Fe$_2$AlB$_2$ MAB phase; PBEsol; electronic mean free path λ at T = 300 K weighted by contribution to the current 5.8 nm; current spin polarization (majority spin positive) 81 %
Fe$_2$Co$_4$AlSi (space group R-3m, No. 166); PBEsol; electronic mean free path λ at T = 300 K weighted by contribution to the current 20 nm; current spin polarization (majority spin positive) 79 %